First-principles data

We ran DFT-r2SCAN on emplectite (BiCuS2) and found that its unit cell volume is 352.0 Å³ and its number of formula units Z is 4. We ran PET-OMAD-S (machine-learned potential) on HfTiMo2C4 (C2/m) and found that its unit cell volume is 169.1 Å³ and its number of atoms in the cell is 16. When hydrohalite (NaCl·2H2O) is calculated with r²SCAN+rVV10, the unit cell volume is 365.8 Å³ and the number of atoms in the cell is 32. We ran r²SCAN+rVV10 on Cs2SnP2 (Ibam) and found that its unit cell volume (Z = 4) is 733.0 Å³. When CaSnBi2 (P4/mmm) is calculated with PET-OMAD-S (machine-learned potential), the unit cell volume (Z = 1) is 113.9 Å³. We ran DFT-r2SCAN on ScMn6Si6 (P6/mmm) and found that its unit cell volume is 168.7 Å³, its number of formula units Z is 1 and its volume per atom is 12.98 Å³. When BaSr2Mg (Fm-3m) is calculated with LDA+SOC, the unit cell volume (16 atoms) is 634.9 Å³ and the volume per atom is 39.68 Å³. When MgTiN2 (R-3m) is calculated with DFT-HSE06, the unit cell volume (hexagonal axes) is 116.1 Å³, the number of atoms in the cell is 12 and the volume per atom is 9.679 Å³. When HfNiGe2 (Pmc21) is calculated with DFT-PBE, the unit cell volume is 132.5 Å³ and the number of formula units Z is 2. When cuprous tetrachloroaluminate (I-4) is calculated with DFT-r2SCAN, the unit cell volume (12 atoms) is 295.5 Å³ and the volume per atom is 24.63 Å³. We ran DFT-PBEsol on WHfNbO6 (P1) and found that its unit cell volume is 198.7 Å³ and its number of atoms in the cell is 9. We ran WC on elemental iron (I4/mmm) and found that its unit cell volume (2 atoms) is 20.88 Å³. We ran DFT-PBEsol on Mg2SSe (P-4m2) and found that its unit cell volume (4 atoms) is 97.15 Å³. When magnesium fluorozirconate (Fm-3m) is calculated with DFT-r2SCAN, the unit cell volume is 508.2 Å³, the number of atoms in the cell is 32 and the volume per atom is 15.88 Å³. When LaPd2Ga2 (P4/nmm) is calculated with PET-MAD-S 1.6 (machine-learned potential), the unit cell volume is 195.9 Å³, the number of atoms in the cell is 10 and the volume per atom is 19.59 Å³. When Ba2BiNiO6 (Fm-3m) is calculated with r²SCAN+U, the unit cell volume is 554.4 Å³ and the number of formula units Z is 4. When SrSn6N8 (Imm2) is calculated with DFT-PBEsol, the unit cell volume is 551.7 Å³ and the number of atoms in the cell is 30. We ran DFT-r2SCAN on Zr8O (P-3m1) and found that its unit cell volume is 188.8 Å³ and its number of formula units Z is 1. We ran optB88-vdW on Lu5Si3 (P6_3/mcm) and found that its unit cell volume is 357.6 Å³, its number of formula units Z is 2 and its volume per atom is 22.35 Å³. We ran DFT-r2SCAN on NaLi2Hg2Zn7In3S15 (Cm) and found that its unit cell volume is 1227 Å³, its number of formula units Z is 2 and its volume per atom is 20.45 Å³. When In2GaAs3 (Cm) is calculated with MACE-MPA-0 (machine-learned potential), the unit cell volume is 666.0 Å³, the number of formula units Z is 4 and the volume per atom is 27.75 Å³. When Li6PSe5Cl (F-43m) is calculated with DFT (LDA), the unit cell volume is 1172 Å³ and the number of atoms in the cell is 52. When Lu2Ru3Si5 (P4/mnc) is calculated with DFT-r2SCAN, the unit cell volume (Z = 4) is 621.6 Å³. When MgCoAlGeO6 (R-3) is calculated with DFT-r2SCAN, the unit cell volume (hexagonal axes, Z = 6) is 540.6 Å³ and the volume per atom is 9.010 Å³.